[WC] PbTe (lead telluride) (Pm3̄m): cell volume (2 atoms) = 59.72 Å³
[DFT-PBEsol] Zr4Au4AlGa3 (P-43m): volume of the conventional unit cell (12 atoms) = 242.0 Å³